Computed values

ordered In0.5Ga0.5F2 [#15], neutral missing fluorine atom, 8f position, fractional coordinates 0.11, 0.37, 0.92, fluorine-rich environment / DFT (r2SCAN) / defect formation energy 5.24 eV
Ti3Ir [Immm], neutral Ti-on-Ir antisite, 36-atom cell, Ti-rich / DFT (r2SCAN) / defect formation energy 0.36 eV
CoLaGeN [#129], neutral missing cobalt atom, 32-atom supercell, referenced to the pure elements / hybrid DFT (HSE06) (remark: doubtful: it includes the strain energy of another functional's geometry) / defect formation energy 1.34 eV
WSi2N4 [P63/mmc], neutral N vacancy, N-rich / DFT (r2SCAN) / defect formation energy 4.88 eV